tetragonal LaOCl (P4/nmm); BLYP; cell volume (Z = 2) 125.5 Å³
La2TiVO6 (P2_1/c); r2SCAN+U; unit cell volume (20 atoms) 248.6 Å³
weberite-type Na2MgInF7; DFT-r2SCAN; unit-cell volume (44 atoms) 555.7 Å³
FePd2O6 (P-31m); r2SCAN+rVV10; unit cell volume 99.81 Å³; number of formula units Z 1
Hf2Ti2Al3 (P6/mmm); WC; unit cell volume 121.3 Å³; number of formula units Z 1
Na2LaBiTeS3 (Pm); DFT-PBEsol; unit cell volume (8 atoms) 209.7 Å³; volume per atom 26.21 Å³
Sn2ZnN (C2/m); DFT (LDA); unit cell volume 136.7 Å³; number of formula units Z 2
MgRh2H2 (I4/mmm); DFT-r2SCAN; volume of the conventional unit cell 96.30 Å³; number of formula units Z 2; volume per atom 9.630 Å³
CsC2AsH6Se2 (C2/c); DFT-HSE06; unit cell volume 936.0 Å³; number of formula units Z 4
Th4As3PTe4 (I-42m); DFT-r2SCAN; conventional cell volume 658.0 Å³; number of atoms in the cell 24
YbCu2 (Fd-3m); DFT-PBEsol; volume of the unit cell 370.7 Å³; number of formula units Z 8
hexagonal TiB2; DFT-r2SCAN; cell volume (Z = 1) 25.53 Å³
Sc3AlC (P6_3/mmc); MACE-MPA-0 (machine-learned potential); volume of the unit cell (10 atoms) 182.4 Å³
Sr8RhPt2 (C2/m); DFT-r2SCAN; unit-cell volume (Z = 2) 857.8 Å³; volume per atom 38.99 Å³
Ti3GaN (P4/mbm); PET-OMAD-S (machine-learned potential); unit cell volume (Z = 2) 133.8 Å³
Mn2Al2B (Cmcm); DFT-r2SCAN; unit cell volume 237.8 Å³; number of atoms in the cell 20